First-principles data

- Ag4 Sn1 (I4/m): rev-vdW-DF2 density of electronic states g(E) within roughly 0.2 eV on either side of the Fermi level 0.274 states/eV per atom
- Al1 O6 Te1 Y1 (P-31c), point defect Al_Te: r²SCAN with HSE06 band edges (remark: further charges may be stable) unpaired-spin count for q = 0 3, unpaired-spin count for q = -2 1, unpaired-spin count for q = -3 0.00
- 10H-zinc sulfide, point defect Zn_S, Wyckoff position 2a (0, 0, 0.28): r²SCAN with HSE06 band edges ε(+2/+1) − Ev 1.74 eV, Ec − ε(+2/+1) 1.64 eV, ε(+1/0) − Ev 1.96 eV, Ec − ε(+1/0) 1.42 eV, ε(0/−1) − Ev 2.89 eV, Ec − ε(0/−1) 0.49 eV
- MgCd3Te4 (I-42m): MS1 average volume per atom 34.9 Å³/atom
- Cl6 Sr2 V1 (P2_1/c): r²SCAN+U+rVV10 mean V spin magnetic moment including the spin polarization it induces 3 μ_B
- Au4 Bi1 In1 Sb2 (I4/mmm): DFT (r2SCAN) PDOS(EF) of gold 5d orbitals per eV per atom of Au 0.12, PDOS(EF) of indium 5s orbitals per eV per atom of In 0.15, PDOS(EF) of indium 5p orbitals per eV per atom of In 0.35, PDOS(EF) of bismuth 6s orbitals per eV per atom of Bi 0.035, PDOS(EF) of bismuth 6p orbitals per eV per atom of Bi 0.70, PDOS(EF) of antimony 5s orbitals per eV per atom of Sb 0.043
- LiPuO2(AsO4) (P-1): DFT (r2SCAN) G 22.8 GPa, modulus of elasticity in tension 59.9 GPa, lateral contraction ratio ν 0.32, density ρ 5.49 g/cm^3, bulk modulus (K) 50.2 GPa, universal anisotropy index (5G_V/GR + KV/KR − 6) 1.4
- Mg2 Pd3 Zn1 (Cmmm): DFT (r2SCAN) plasma energy ħω_p 6.62 eV, r.m.s. Fermi speed 10.6 ×10⁵ m/s, product of electrical resistivity ρ and carrier mean free path λ 12.5 ×10⁻¹⁶ Ω m², lowest free-carrier plasma energy 5.80 eV, ωp,max 7.99 eV, ρλ product along the best axis 8.99 ×10⁻¹⁶ Ω m²
- Cl2 F1 H1 Sr2 (P-4m2): hybrid DFT (HSE06) theoretical Eg 5.58 eV
- In1 Pt2 Ti2 (P4_2/mnm): DFT (r2SCAN) spectral width of the hyperbolic regime 0.00 eV, average imaginary part of the interband relative permittivity (800–2500 nm) 44
- Al1 Ca3 P3 (Cmce), at a temperature of 600 K: DFT (r2SCAN) frequency at which the normalised accumulated lattice thermal conductivity reaches 50% 52 cm^-1, frequency at which the normalised accumulated lattice thermal conductivity reaches 90% 152 cm^-1
- Al1 C1 Fe2 Pd1 (P4/mmm): DFT (r2SCAN) magnetic moment per atom 0.86 μB per atom
- C9H10BF3N3P (P2_1): hybrid DFT (HSE06) theoretical Eg 4.14 eV
- A15 Mo3Sn (Pm-3n): TPSS theoretical Eg 0.00 eV
- Br4 Mn1 Tl1 (P-1): hybrid DFT (HSE06) theoretical band gap energy Eg of the free-standing monolayer 1.04 eV
- Ag2 Au1 Mg3 Y3 (P-62m): DFT (r2SCAN) G 20.1 GPa, modulus of elasticity in tension 54.7 GPa, lateral contraction ratio ν 0.36, density ρ 5.97 g/cm^3, bulk modulus (K) 65.8 GPa, universal anisotropy index (5G_V/GR + KV/KR − 6) 2.1
- Ir2 O6 Sc1 (P4_2/mnm), double counting: following, bands: pbesol, kelvin: 600: PBEsol+DMFT at 600 K magnetic-ion character at the poorer band edge in DMFT, set to 0 if gapless or if a wide band determines the gap 0.00 %
- cubic ZnSe(110)/rhombohedral RbLuS2(10-14): r²SCAN+rVV10 work of separation W_sep 0.526 J m-2, shortest film–substrate distance 2.37 Å, interface dipole 1.23 eV
- zinc-blende cadmium selenide (F-43m): optB88-vdW theoretical Eg 0.36 eV [expt.: band gap = 1.7 eV (zincblende, 300 K)]
- Cs1 P1 Se4 Sr1 (P2_1/m): hybrid DFT (HSE06) theoretical Eg 2.51 eV
- KLiRbIrH6 (F-43m): DFT (r2SCAN) (remark: without LO-TO splitting) highest optical phonon frequency at Γ 2229 cm^-1
- C7H5KO5S (P-1): r²SCAN and r²SCAN+rVV10 wavenumber of the highest-lying longitudinal polar phonon 3211 cm^-1
- Mg2GaSbN4 (Pmn21), Mg on Ga's site: hybrid DFT (HSE06) (remark: further charges may be stable) ε(0/−1) − Ev 0.55 eV, Ec − ε(0/−1) 2.09 eV
- Ni3 Sb2 Se2 (C2/m): DFT (r2SCAN) interband ε2 at 0.5 eV 59, interband ε2 at 0.75 eV 38, interband ε2 at 1 eV 35, interband ε2 at 1.25 eV 31, interband ε2 at 1.5 eV 26, interband ε2 at 2 eV 19
- cubic ZrN(100)/rock-salt NbN(100): r²SCAN+rVV10 work of separation W_sep 3.29 J m-2, shortest film–substrate distance 2.19 Å, ΔΦ (ZrN relative to NbN) -1.20 eV
- Au1 Cr3 O8 (C2/m): r²SCAN+U θCW -16 K
- Cl2 Cs2 I2 Sr1 (I4/mmm): r²SCAN+SOC hole-band spin splitting 0.00 meV, coefficient α of the SOC-induced valence-band spin splitting 0.00 eV Å, spin splitting ΔCB 0.00 meV, spin-splitting coefficient α for conduction electrons 0.00 eV Å
- Ti2PtAl3 (Imma), neutral Ti vacancy (next to 10 Al and 2 Ti), 24-atom cell: DFT (PBEsol) density of electronic states g(E) within roughly 0.4 eV on either side of the Fermi level 0.650 states/eV per atom
- Ti3Al (P63/mmc), (20-21) surface: DFT (r2SCAN) specific surface energy 2.12 J m-2
- Br7 Cs3 Ti1 (P4/mbm): r²SCAN+rVV10 E_hull 44 meV per atom, cohesive energy (E_coh) 3.38 eV per atom, density ρ 4.13 g/cm^3
- Si0.46875Ge0.53125/Ge heterojunction grown on Si(001): HSE06+SOC barrier height for electrons going from Si0.46875Ge0.53125 to Ge 0.202 eV, barrier height for holes going from Si0.46875Ge0.53125 to Ge -0.505 eV, theoretical bandgap of Si0.46875Ge0.53125 0.758 eV, theoretical bandgap of Ge 0.455 eV
- Rb1 Sc5 Te8 (C2/m), at a temperature of 600 K: r²SCAN+rVV10 frequency at which the normalised accumulated lattice thermal conductivity reaches 50% 39 cm^-1, frequency at which the normalised accumulated lattice thermal conductivity reaches 90% 174 cm^-1